Simulation summary

According to r2SCAN, Cu$_{2}$YKO$_{4}$ [P4/mmm, tetragonal] has a rms displacement along one axis at 0 K (K) of 0.056 Å, a rms displacement along one axis at 0 K (Y) of 0.036 Å, a rms displacement along one axis at 0 K (Cu) of 0.039 Å and a rms displacement along one axis at 0 K (O) of 0.058 Å.

According to r²SCAN+rVV10, Ba$_{2}$GeP$_{2}$ [P2$_{1}$/c, monoclinic] has a rms displacement along one axis at 0 K (Ba) of 0.040 Å, a rms displacement along one axis at 0 K (Ge) of 0.044 Å and a rms displacement along one axis at 0 K (P) of 0.055 Å.

According to r2SCAN, Hf$_{3}$Ge [P4$_{2}$/n, tetragonal] has a rms displacement along one axis at 0 K (Hf) of 0.031 Å and a rms displacement along one axis at 0 K (Ge) of 0.037 Å.

At the r2SCAN level, Au$_{3}$Hf [Pmmn, orthorhombic] shows a rms displacement along one axis at 0 K (Hf) of 0.032 Å and a rms displacement along one axis at 0 K (Au) of 0.033 Å.

At the r²SCAN+U level, CuCr2O4 [I41/amd] shows a rms displacement along one axis at 0 K (Cu) of 0.048 Å, a rms displacement along one axis at 0 K (Cr) of 0.036 Å and a rms displacement along one axis at 0 K (O) of 0.050 Å.

At the r2SCAN level, ScRbO$_{2}$ [P6$_{3}$/mmc, hexagonal] shows a rms displacement along one axis at 0 K (Rb) of 0.043 Å, a rms displacement along one axis at 0 K (Sc) of 0.041 Å and a rms displacement along one axis at 0 K (O) of 0.056 Å.

According to r²SCAN+rVV10, CaAg2F6 [P-1] has a rms displacement along one axis at 0 K (Ag) of 0.040 Å, a rms displacement along one axis at 0 K (Ca) of 0.049 Å and a rms displacement along one axis at 0 K (F) of 0.064 Å.

At the r²SCAN+rVV10 level, Al$_{2}$GaBiS$_{6}$ [C2/c, monoclinic] shows a rms displacement along one axis at 0 K (Bi) of 0.040 Å, a rms displacement along one axis at 0 K (Ga) of 0.047 Å, a rms displacement along one axis at 0 K (Al) of 0.057 Å and a rms displacement along one axis at 0 K (S) of 0.057 Å.